Formula  Space group  Functional  Result
TiInI4  C2/m  r²SCAN+U+rVV10  E_above_hull 39 meV/atom; volumetric mass density 4.89 g/cm^3; formation energy E_f calculated with spin–orbit coupling (SOC) -0.748 eV per atom
Y2Zr2Se7  C2/m  MACE-MPA-0 (machine-learned potential)  Hill shear modulus 11.61 GPa; VRH Young's modulus 31.05 GPa; Poisson's ratio (Voigt–Reuss–Hill average) 0.337; longitudinal sound velocity v_l (polycrystalline) 3.372 km/s; S-wave velocity of the polycrystalline material 1.673 km/s; Θ_D (elastic) 173.9 K